{"formula": "hexagonal titanium vanadium boride (TiV2B6)", "sg": "No. 191", "xc": "DFT-r2SCAN", "elastic stiffness constant C11 [GPa]": 704, "elastic stiffness constant C12 [GPa]": 100, "elastic stiffness constant C13 [GPa]": 120, "elastic stiffness constant C33 [GPa]": 487, "elastic stiffness constant C44 [GPa]": 250}
{"formula": "triclinic FeB2O4", "sg": "No. 2", "xc": "r²SCAN+U", "elastic stiffness constant C44 [GPa]": 70.5, "elastic stiffness constant C55 [GPa]": 126, "elastic stiffness constant C66 [GPa]": 91.3, "elastic stiffness constant C14 [GPa]": -22.0, "elastic stiffness constant C15 [GPa]": -2.2, "elastic stiffness constant C16 [GPa]": 3.3}
{"formula": "orthorhombic potassium manganese chloride", "sg": "No. 62", "xc": "r²SCAN+U", "elastic stiffness constant C44 [GPa]": 14.2, "elastic stiffness constant C55 [GPa]": 11.5, "elastic stiffness constant C66 [GPa]": 19.0}
{"formula": "tetragonal thulium antimonide (Tm3Sb)", "sg": "No. 86", "xc": "r²SCAN+rVV10", "elastic stiffness constant C11 [GPa]": 108, "elastic stiffness constant C12 [GPa]": 52.7, "elastic stiffness constant C13 [GPa]": 37.1, "elastic stiffness constant C33 [GPa]": 123, "elastic stiffness constant C44 [GPa]": 32.0, "elastic stiffness constant C66 [GPa]": 45.9}
{"formula": "orthorhombic Tm-Ni-Ga compound TmNiGa2", "sg": "No. 63", "xc": "DFT-r2SCAN", "elastic stiffness constant C44 [GPa]": 69.0, "elastic stiffness constant C55 [GPa]": 107, "elastic stiffness constant C66 [GPa]": 50.1}
{"formula": "Ba2Sc2Sb2S", "sg": "I4/mmm", "xc": "r²SCAN+rVV10", "elastic stiffness constant C11 [GPa]": 118, "elastic stiffness constant C12 [GPa]": 26.7, "elastic stiffness constant C13 [GPa]": 15.5, "elastic stiffness constant C44 [GPa]": 14.5, "elastic stiffness constant C66 [GPa]": 30.7}
{"formula": "monoclinic Sc6BiAs2S3", "sg": "No. 12", "xc": "DFT-r2SCAN", "elastic stiffness constant C11 [GPa]": 187, "elastic stiffness constant C12 [GPa]": 38.4, "elastic stiffness constant C13 [GPa]": 40.0, "elastic stiffness constant C22 [GPa]": 160, "elastic stiffness constant C23 [GPa]": 65.4, "elastic stiffness constant C33 [GPa]": 160}
{"formula": "tetragonal Ba-Sr-Au compound BaSrAu2", "sg": "No. 123", "xc": "DFT-r2SCAN", "elastic stiffness constant C11 [GPa]": 63.1, "elastic stiffness constant C12 [GPa]": 28.3, "elastic stiffness constant C13 [GPa]": 28.2, "elastic stiffness constant C33 [GPa]": 64.6, "elastic stiffness constant C44 [GPa]": 15.5, "elastic stiffness constant C66 [GPa]": 18.6}
{"formula": "monoclinic BaAs2P", "sg": "No. 12", "xc": "r²SCAN+rVV10", "elastic stiffness constant C46 [GPa]": -4.8}
{"formula": "orthorhombic Sr-Ca-Rh-Cu compound SrCaRhCu", "sg": "No. 38", "xc": "DFT-r2SCAN", "elastic stiffness constant C11 [GPa]": 71.4, "elastic stiffness constant C12 [GPa]": 21.5, "elastic stiffness constant C13 [GPa]": 33.9, "elastic stiffness constant C22 [GPa]": 62.0, "elastic stiffness constant C23 [GPa]": 29.7, "elastic stiffness constant C33 [GPa]": 55.4}
{"formula": "triclinic RbSnSe2S", "sg": "No. 2", "xc": "r²SCAN+rVV10", "elastic stiffness constant C44 [GPa]": 9.7, "elastic stiffness constant C55 [GPa]": 19.7, "elastic stiffness constant C66 [GPa]": 9.8, "elastic stiffness constant C14 [GPa]": -1.4, "elastic stiffness constant C15 [GPa]": -1.7, "elastic stiffness constant C16 [GPa]": 2.4}
{"formula": "α-PbAlO(BO3)", "xc": "DFT-r2SCAN", "elastic stiffness constant C11 [GPa]": 87.7, "elastic stiffness constant C12 [GPa]": 38.0, "elastic stiffness constant C13 [GPa]": 84.5, "elastic stiffness constant C22 [GPa]": 242, "elastic stiffness constant C23 [GPa]": 70.9, "elastic stiffness constant C33 [GPa]": 151}